intermetallic PrPdSn (P$\bar{6}$2m) by DFT (r2SCAN) => twice the first moment of the Eliashberg function α²F(ω) in r2SCAN 28 meV², Allen-Dynes logarithmic average frequency ω$_{ln}$ calculated with the r2SCAN functional 10.8 meV